{"compound": "Cu7Ag", "space_group": "P2/m", "system": "neutral Ag monovacancy, simulation box of 32 atoms", "method": "DFT (r2SCAN)", "N(E) within ~0.4 eV of EF [states/eV per atom]": 0.283}
{"compound": "Co4Ir2WMo", "space_group": "Cm", "system": "SL with (m, n) = (2, 2)", "method": "DFT (PBEsol)", "N(E) within ~0.4 eV of EF [states/eV per atom]": 0.830, "spin polarization P close to the Fermi level [%]": 0.94, "highest spin magnetic moment among all atomic sites [Bohr magnetons]": 0.544}
{"compound": "Cu7Rh", "space_group": "Fm-3m", "system": "neutral Cu monovacancy (next to 12 Cu), simulation box of 32 atoms", "method": "DFT (r2SCAN)", "remark": "doubtful: the k-mesh, or the interpolation on it, may be too coarse", "N(E) within ~0.4 eV of EF [states/eV per atom]": 0.480}
{"compound": "In6Mg6Sr", "space_group": "C2/m", "method": "DFT (PBEsol)", "N(E) within ~0.4 eV of EF [states/eV per atom]": 0.391}
{"compound": "Ga3InN2Sb2", "space_group": "C2", "system": "Sn replacing Sb, dopant: Sn, 12.5%", "method": "DFT-LDA", "N(E) within ~0.4 eV of EF [states/eV per atom]": 0.191}
{"compound": "Pd12Y4PS15", "space_group": "R32", "method": "HSEsol", "N(E) within ~0.4 eV of EF [states/eV per atom]": 0.235}
{"compound": "Cu7MgS5Se3", "space_group": "P3m1", "system": "biaxial ε∥ = +0.5%, (0001) plane", "method": "DFT (r2SCAN)", "N(E) within ~0.4 eV of EF [states/eV per atom]": 0.760, "energy relative to the unstrained structure [meV/atom]": 0.237, "average in-plane normal stress (+ tensile, − compressive) [GPa]": 0.515}
{"compound": "Al2NiLu", "space_group": "Cmcm", "method": "vdW-DF-C09", "N(E) within ~0.4 eV of EF [states/eV per atom]": 0.425}
{"compound": "Ti2Ba3S7", "space_group": "I4/mmm", "system": "pressurized to 0.5 GPa", "method": "optPBE-vdW", "N(E) within ~0.4 eV of EF [states/eV per atom]": 0.257}
{"compound": "CuPt3La4", "space_group": "Pmm2", "method": "EV93", "N(E) within ~0.4 eV of EF [states/eV per atom]": 0.821}
{"compound": "Mg2La3Au3Sn", "space_group": "Amm2", "system": "Ga substituting for Mg, 1 in 8", "method": "hybrid DFT (HSE06)", "N(E) within ~0.4 eV of EF [states/eV per atom]": 0.497}
{"compound": "Zr2Fe2In", "space_group": "P4/mbm", "system": "Na substituting for Zr, 1 in 12", "method": "hybrid DFT (HSE06)", "N(E) within ~0.4 eV of EF [states/eV per atom]": 0.462, "spin polarization P close to the Fermi level [%]": 0.23, "total spin moment ms of the cell [Bohr magnetons]": 28.53, "highest spin magnetic moment among all atomic sites [Bohr magnetons]": 3.131}